Calculated properties

- V2WO6 (space group P42/mnm, no. 136): r²SCAN+U unit cell volume (18 atoms) 191.9 Å³
- Ti3Ir2NiGa3 (space group P-62m, no. 189): r²SCAN unit cell volume 130.9 Å³, number of atoms in the cell 9
- K2B2S3O13 (space group P1, no. 1): r²SCAN unit cell volume 291.4 Å³, number of formula units Z 1, volume per atom 14.57 Å³
- Sn3SiO8 (space group Cmmm): rigid-ion Morse (force field) unit cell volume 263.7 Å³, number of formula units Z 2
- Cu2ZnGeTeS3 (space group Cm, no. 8): r²SCAN+rVV10 unit cell volume 323.0 Å³, number of formula units Z 2
- C24H12B2N4S4 (space group P-1, no. 2): HSE06+D3(BJ) unit cell volume (Z = 1) 563.4 Å³
- sudburyite (PdSb) (space group P63/mmc): PET-OMat-S (machine-learned potential) unit cell volume 84.27 Å³, number of atoms in the cell 4
- KFeCl3 (space group C2/m): SevenNet-0 (machine-learned potential) unit cell volume 573.8 Å³, number of atoms in the cell 20, volume per atom 28.69 Å³
- wurtzite AlN: RPBE unit cell volume 43.36 Å³, number of formula units Z 2
- ZnO (space group P42/mnm, no. 136): GGA-PBE unit cell volume (Z = 4) 103.3 Å³
- 2H-AgGaO2 (space group P63/mmc): r²SCAN unit cell volume (Z = 2) 95.76 Å³, volume per atom 11.97 Å³
- NbMoSSe3 (space group P3m1): GFN1-xTB (tight binding) unit cell volume 109.4 Å³, number of atoms in the cell 6
- C16H11IO (space group P1, no. 1): r²SCAN+D3(BJ) unit cell volume (29 atoms) 315.7 Å³
- ZrVS2Te2 (space group P3m1, no. 156): PBE+D3(BJ) unit cell volume (6 atoms) 133.3 Å³
- Fe2Ge (space group P-3m1, no. 164): r²SCAN unit cell volume (Z = 6) 235.3 Å³, volume per atom 13.07 Å³
- Cs2PdICl3 (space group Amm2, no. 38): r²SCAN+rVV10 unit cell volume (14 atoms) 532.1 Å³